La3CuSiS7 (P63, no. 173) | r2SCAN | mean atoms-in-molecules (AIM) basin volume for La 20.8 Å³ | mean atoms-in-molecules (AIM) basin volume for Cu 13.2 Å³ | mean atoms-in-molecules (AIM) basin volume for Si 5.5 Å³ | mean atoms-in-molecules (AIM) basin volume for S 27.3 Å³
Sr3Sn2O7 (I4/mmm, no. 139) | r2SCAN | dNN(Sn–O) 2.03 Å | dNN(Sr–O) 2.41 Å
Hf(AsO4)F (C2/m, no. 12) | r2SCAN | Frohlich mass (hole) 7.2 m_e | me* (Fröhlich model) 1.5 m_e
trirutile-type magnesium tantalate, O_{i}, in the growth that favours it most | r2SCAN with HSE06 band edges (remark: further charges may be stable) | formation energy ΔEf with the Fermi level at the center of the bandgap 2.88 eV
Co3TeO8 (P63mc, no. 186) | r2SCAN+U | depth of the opposite-spin VBM below the overall VBM 0.28 eV | spin splitting between the conduction band edges 1.56 eV
Te2SO7 (Pmn21, no. 31), Cl_{O}, site 2a at 0 0.71 0.33 | HSE06 (remark: The perfect crystal gains by a distortion that a defect or a carrier set off in another calculation, so it is probably unstable at 0 K, and these numbers are for the undistorted form) | (-/+) thermodynamic transition level above the valence band edge 2.98 eV | (-/+) thermodynamic transition level below the conduction band edge 1.47 eV
VCr3 (P4/mmm, no. 123) | r2SCAN | volume 12.8 Å³ per atom
SrAg2FeF8 (P2/m, no. 10) | r2SCAN+U | electron effective mass along b 1.7 m_e | effective mass of electrons in the [101] direction 7.9 m_e
BaDy2NiO5 (Immm) | HSE06 | high-frequency dielectric constant 4.13 | index of refraction 2.03 | birefringence 0.035 | sub-bandgap reflectance 0.116 | electronic polarizability 15.0 Å³ per formula unit
BaV4O9 (P2/c) | PBEsol+DMFT at 600 K | magnetic-ion share of the DMFT DOS at the gap edge where that share is smaller (0 if gapless or if a wide band sets the gap) 0.00 %
cotunnite-type lead dibromide (001) (Pnma, no. 62), Br termination above Pb | r2SCAN+rVV10 | γ_surf 0.23 J/m2
VMoO3 (R-3, no. 148) | r2SCAN+U | volume 11.0 Å³ per atom